{"compound": "triclinic Fe2Cl13", "space_group": "P-1, no. 2", "method": "r2SCAN+U+rVV10", "volume [Å³ per atom]": 27.6}
{"compound": "MnV5I12", "space_group": "C2/m", "method": "r2SCAN+U+rVV10", "energy above hull [meV/atom]": 0.0, "density [g/cm³]": 5.14, "formation energy with spin-orbit coupling [eV/atom]": -0.768}
{"compound": "tetragonal YAgTe2", "space_group": "P-42_1m, no. 113", "method": "HSE06 + spin-orbit coupling", "undoped conductivity over relaxation time (a, 900 K) [×10¹⁸ per Ω m s]": 0.0011, "undoped conductivity over relaxation time (c, 900 K) [×10¹⁸ per Ω m s]": 0.0017}
{"compound": "4H-carborundum", "space_group": "P6_3mc, no. 186", "system": "Si-site vanadium complexed with a C interstitial", "method": "r²SCAN", "binding energy (positive if they attract) (V_Si(+1) + C_i(+2) → V_Si–C_i(+3)) [eV]": 0.71, "binding energy (positive if they attract) (V_Si(+1) + C_i(+1) → V_Si–C_i(+2)) [eV]": 1.33, "binding energy (positive if they attract) (V_Si(0) + C_i(+1) → V_Si–C_i(+1)) [eV]": 1.97, "binding energy (positive if they attract) (V_Si(0) + C_i(0) → V_Si–C_i(0)) [eV]": 2.23, "binding energy (positive if they attract) (V_Si(-1) + C_i(0) → V_Si–C_i(-1)) [eV]": 2.33}
{"compound": "CuBS2(101) on a cubic HfO2(110) substrate", "method": "r2SCAN+rVV10", "work of separation [J/m²]": 0.96, "shortest distance across [Å]": 1.90, "interface dipole [eV]": 1.16}
{"compound": "tetragonal TaFe2Al5", "space_group": "I4/mmm, no. 139", "method": "r²SCAN", "net moment [μB per atom]": 0.00}
{"compound": "AlInAs2(100) [zincblende (110)]/ZnSnP2(110)", "method": "r2SCAN+rVV10 with dielectric-dependent hybrid r2SCAN band edges", "remark": "not checked against measurements", "valence offset (film less substrate) [eV]": 0.17, "conduction offset (film less substrate) [eV]": -0.02}
{"compound": "orthorhombic Ba3Ca4Au4", "space_group": "Immm, no. 71", "method": "r²SCAN", "daylight through a 10 nm film [%]": 49, "width of hyperbolic range [eV]": 0.00, "mean interband ε2 from 800 to 2500 nm": 33}
{"compound": "Ba2P7Cl", "space_group": "P21/m", "method": "r2SCAN+rVV10", "rms displacement at 298 K (Cl, a) [Å]": 0.144, "rms displacement at 298 K (Cl, b) [Å]": 0.230, "rms displacement at 298 K (Cl, c) [Å]": 0.123}
{"compound": "trigonal La2GdSb3", "space_group": "P-3m1, no. 164", "method": "r2SCAN+rVV10", "states at Fermi level with spin-orbit coupling [per eV per atom]": 0.11}
{"compound": "orthorhombic CaAgAu2", "space_group": "Pmmn, no. 59", "method": "r²SCAN", "absorption of a small sphere in water (400 to 700 nm) [μm²/μm³]": 36, "absorption of a small sphere in water (700 to 1350 nm) [μm²/μm³]": 3.1}
{"compound": "orthorhombic iron cobaltite", "space_group": "Imma, no. 74", "system": "at 600 K", "method": "r2SCAN+U", "lattice thermal conductivity within one 100 nm grain (a) [W/(m K)]": 8.2, "lattice thermal conductivity within one 100 nm grain (b) [W/(m K)]": 7.7, "lattice thermal conductivity within one 100 nm grain (c) [W/(m K)]": 6.9}
{"compound": "tetragonal Ag2ScInTe4", "space_group": "I-42m, no. 121", "method": "r2SCAN+rVV10", "shear modulus [GPa]": 8, "Young's modulus [GPa]": 23}
{"compound": "orthorhombic LiPdGaO4", "space_group": "Imma, no. 74", "method": "r²SCAN", "calculated band gap [eV]": 1.62}
{"compound": "tetragonal Sc3MgPt4", "space_group": "P4/mmm, no. 123", "method": "r²SCAN", "volume [Å³ per atom]": 17.2}
{"compound": "orthorhombic LiAuS", "space_group": "Fddd, no. 70", "method": "r²SCAN", "static permittivity": 10.0}
{"compound": "monoclinic Sc6AsSe5", "space_group": "C2/m, no. 12", "method": "r²SCAN", "plasma frequency [eV]": 3.62, "rms Fermi velocity [×10⁵ m/s]": 4.59, "resistivity times mean free path [×10⁻¹⁶ Ω m²]": 18.4, "lowest plasma frequency [eV]": 3.02, "highest plasma frequency [eV]": 3.99, "resistivity times mean free path along best axis [×10⁻¹⁶ Ω m²]": 15.6}
{"compound": "orthorhombic ZrPd8Al2", "space_group": "Immm, no. 71", "method": "r²SCAN", "absorption of a small sphere in water (400 to 700 nm) [μm²/μm³]": 13, "absorption of a small sphere in water (700 to 1350 nm) [μm²/μm³]": 5.3}
{"compound": "tetragonal MnNi2Ir", "space_group": "I-4m2, no. 119", "method": "r²SCAN", "nearest neighbours (Mn–Ni) [Å]": 2.57, "nearest neighbours (Ni–Ir) [Å]": 2.57}
{"compound": "cubic Sc6Ni7Al16", "space_group": "Fm-3m, no. 225", "method": "r²SCAN", "remark": "metallic, and in good metals electrons carry most of the heat", "bulk over shear modulus": 1.51, "longitudinal sound speed [km/s]": 7.40, "transverse sound speed [km/s]": 4.39, "mean sound speed [km/s]": 4.86, "Debye temperature [K]": 587, "minimum lattice thermal conductivity [W/(m K)]": 1.5}
{"compound": "monoclinic CuAu4Sn", "space_group": "C2/m, no. 12", "method": "PET-OMAD-S (machine-learned potential)", "remark": "doubtful: the cells may differ in a second way, such as a distortion that only some of them made, so their differences needn't come from the stated change", "highest zone-centre vibration of the computed cell [cm⁻¹]": 164.2}
{"compound": "monoclinic Tl4Zr6CCl18", "space_group": "C2/m, no. 12", "method": "r2SCAN+rVV10", "energy above hull [meV/atom]": 0.0, "cohesive energy [eV/atom]": 4.55, "density [g/cm³]": 4.48, "formation energy with spin-orbit coupling [eV/atom]": -1.882}
{"compound": "orthorhombic SmRhGe", "space_group": "Pnma, no. 62", "method": "r²SCAN", "plasma energy (a) [eV]": 2.7, "plasma energy (b) [eV]": 3.4, "plasma energy (c) [eV]": 2.9}
{"compound": "monoclinic gallium metaphosphate", "space_group": "P2_1/c, no. 14", "method": "r²SCAN", "shear modulus [GPa]": 40.5, "Young's modulus [GPa]": 98.3, "Poisson ratio": 0.21, "density [g/cm³]": 2.70, "hydrostatic bulk modulus [GPa]": 56.0, "universal anisotropy index": 0.28}
{"compound": "cubic Rb2LiSbBr6", "space_group": "Fm-3m, no. 225", "method": "r2SCAN+rVV10", "energy of formation [eV per atom]": -1.42}
{"compound": "BiTiSbO6", "space_group": "P312", "method": "r²SCAN", "energy above hull [meV/atom]": 27, "cohesive energy [eV/atom]": 5.04, "density [g/cm³]": 6.70, "formation energy with spin-orbit coupling [eV/atom]": -2.026}
{"compound": "monoclinic ZrNbCo2", "space_group": "P2_1/m, no. 11", "method": "r²SCAN", "plasma frequency [eV]": 3.44, "rms Fermi velocity [×10⁵ m/s]": 3.18, "resistivity times mean free path [×10⁻¹⁶ Ω m²]": 14.3, "lowest plasma frequency [eV]": 2.94, "highest plasma frequency [eV]": 3.81, "resistivity times mean free path along best axis [×10⁻¹⁶ Ω m²]": 12.4}
{"compound": "bismoclite (bismuth(III) oxychloride)", "method": "r2SCAN+rVV10", "mean Bader basin volume (Bi) [Å³]": 18.0, "mean Bader basin volume (O) [Å³]": 11.8, "mean Bader basin volume (Cl) [Å³]": 26.0}
{"compound": "monoclinic Ba3Sc2Bi4", "space_group": "C2/m, no. 12", "method": "r2SCAN+rVV10", "colour CIELAB (L*)": 67, "colour CIELAB (a*)": -3, "colour CIELAB (b*)": 4, "colour CIELAB (C*)": 5}
{"compound": "Ca3Cu2Al4", "space_group": "C2/m", "method": "r²SCAN", "remark": "metallic, and in good metals electrons carry most of the heat", "bulk over shear modulus": 2.24, "longitudinal sound speed [km/s]": 5.30, "transverse sound speed [km/s]": 2.81, "mean sound speed [km/s]": 3.14, "Debye temperature [K]": 334, "minimum lattice thermal conductivity [W/(m K)]": 0.78}
{"compound": "tetragonal CaB2C2", "space_group": "I4/mcm, no. 140", "method": "r2SCAN + spin-orbit coupling", "remark": "The undoped crystal's own electrons and holes change the coefficient by 10 μV/K or more up to 10¹⁸ per cm³ at 600 K and up to 10¹⁹ at 900 K, and the second set's often at heavier doping and lower temperature too. Those values hang on the gap, and on giving electrons and holes the same relaxation time. r2SCAN usually makes a gap too narrow. HSE06 gives these bands a gap of 0.98 eV", "undoped conductivity over relaxation time (600 K) [×10¹⁸ per Ω m s]": 0.018, "undoped conductivity over relaxation time (900 K) [×10¹⁸ per Ω m s]": 0.31}
{"compound": "tetragonal CrHfN2", "space_group": "I4_1/amd, no. 141", "method": "r²SCAN", "colour CIELAB (L*)": 66, "colour CIELAB (a*)": 21, "colour CIELAB (b*)": 24, "colour CIELAB (C*)": 32}